According to PBEsol, a neutral native W interstitial (W_i) in monoclinic WSn3S5Se3 (Cm) (24-atom cell, from the pure elements) has a defect formation energy of -0.69 eV. According to r2SCAN+rVV10, SrSb2Se4 (Cmcm) has a quadrupole coupling size (Sb) of 58.2 MHz and a highest NQR line (Sb) of 17.4 MHz. At the r2SCAN+rVV10 with HSE06 band edges level, substitutional P on the N site (P_N) in monoclinic C9H5N3 (P21/c) (site 4e at 0.38 0.04 0.66, in equilibrium with the phases into which the crystal would decompose) shows a formation energy with Fermi level in mid gap of 2.04 eV. At the PBEsol+DMFT level, trigonal LiPd2Au9 (P-3m1) shows a largest lasting moment of a d shell in the paramagnet of 0.000 μB, a largest instantaneous moment of a d shell of 0.603 μB and a mass enhancement of the quasiparticles of 1.007. At the HSE06 level, Ga2AsP(001) (P-4m2) [zincblende (100)] on a ZnGeAs2(100) (I-42d) substrate, fit 3 (remark: not checked against measurements) shows a valence offset (film less substrate) of -0.28 eV and a conduction offset (film less substrate) of 0.44 eV. According to SevenNet-l3i5 (machine-learned potential), tetragonal Th2CuAgP2O2 (P-4m2) has a highest zone-centre vibration of the computed cell of 413.3 cm⁻¹. According to PBEsol, Nb2S5 (Pnma) has a density of 3.457 g/cm³, a mean distance to the nearest neighbour of 2.281 Å, a lattice constant a of 12.10 Å, a lattice constant b of 4.587 Å, a lattice constant c of 11.98 Å and a mean distance from the S site to its first shell of neighbours of 2.403 Å. At the PET-OMat-S (machine-learned potential) level, wurtzite InP (P63mc) (-2.4% biaxial strain in the (10-10) plane, other dimensions held) shows an energy relative to the unstrained cell of 13.84 meV/atom and a mean in-plane stress, positive in tension of -3.697 GPa. According to PBEsol, CaWS4 (I41/a) has an elastic constant C33 of 48.78 GPa, an elastic constant C44 of 11.94 GPa, a highest zone-centre vibration of the computed cell of 468.9 cm⁻¹, a Poisson's ratio (Hill average) of 0.358, a longitudinal speed of sound in a polycrystal of 3.779 km/s and a transverse speed of sound in a polycrystal of 1.779 km/s. According to HSE06, monoclinic In4Al3P6Sb (Cm) (+4.5% shear strain between [001] and [010]) (remark: without LO-TO splitting) has a top optical phonon of 434 cm⁻¹. At the r2SCAN level, Mg3Ni2Ge (Fd-3m) shows a states at the Fermi level per eV per atom of its element (Ni 3d) of 0.65, a states at the Fermi level per eV per atom of its element (Ge 4s) of 0.043 and a states at the Fermi level per eV per atom of its element (Ge 4p) of 0.59. According to r2SCAN with HSE06 band edges, interstitial H in CaHfS3 (Pnma) (in the growth that favours it most) has a formation energy with Fermi level in mid gap of 0.96 eV. At the PBEsol level, chalcopyrite ZnSnN2 (I-42d) (+1% biaxial strain in the (001) plane, other dimensions held) shows a lowest optical phonon at the zone centre (negative if imaginary) of 137.6 cm⁻¹. According to HSE06, rhombohedral ZnSnBr6 (R-3) has a calculated smallest direct gap of 1.825 eV. According to r2SCAN+rVV10, triclinic Li2AgPuBr8 (P-1) has an energy of formation of -1.27 eV per atom. According to r2SCAN, CrB-type VB has a shear modulus of 247 GPa and a Young's modulus of 577 GPa. At the r2SCAN level, orthorhombic Cu2S (Pnma) shows a mean Bader basin volume (Cu) of 12.9 Å³ and a mean Bader basin volume (S) of 19.7 Å³. At the r2SCAN level, Li2TaNbIr2Al2 (P-4m2) shows a mean Bader basin volume (Li) of 3.0 Å³, a mean Bader basin volume (Ta) of 15.2 Å³, a mean Bader basin volume (Nb) of 14.8 Å³, a mean Bader basin volume (Ir) of 32.0 Å³ and a mean Bader basin volume (Al) of 7.7 Å³. According to LDA, monoclinic ScBiO4 (C2/c) (remark: doubtful: it includes the strain energy of another functional's geometry) has an energy of formation of -2.11 eV per atom. At the r2SCAN level, Zr2Nb (C2/m) shows an elastic constant (C46) of 1.9 GPa. According to r2SCAN with HSE06 band edges, Zn on the Ba site (Zn_Ba) in double perovskite Ba2ZnMoO6 has a unpaired electrons (charge +2) of 0.00, a unpaired electrons (charge +1) of 1 and a unpaired electrons (charge 0) of 0.00. At the rVV10 level, Hf2TiS3Se3 (R3) shows an energy of formation of -1.40 eV per atom. At the r2SCAN level, CrB-type ZrNi (remark: metallic, and in good metals electrons carry most of the heat) shows an electronic thermal conductivity by Wiedemann Franz at 300 K of 30 W/(m K), a bulk over shear modulus of 3.79, a longitudinal sound speed of 5.14 km/s, a transverse sound speed of 2.27 km/s, a mean sound speed of 2.57 km/s, a Debye temperature of 300 K and a minimum lattice thermal conductivity of 0.83 W/(m K). Measurements on ZrNi (Cmcm) find a Debye temperature of 270 K (CrB type). According to r2SCAN, tetragonal RbTcF8 (P4/nmm) has a vibrational free energy (50 K) of 56 meV/atom, a vibrational free energy (100 K) of 51 meV/atom, a vibrational free energy (200 K) of 34 meV/atom, a vibrational free energy (298 K) of 9 meV/atom, a vibrational free energy (600 K) of -105 meV/atom and a vibrational free energy (1000 K) of -313 meV/atom.